Computed values

With PBEsol, we obtain for Mg6La4CuAg [Fmm2] a unit cell volume of 1220 Å³ and a number of formula units Z of 4.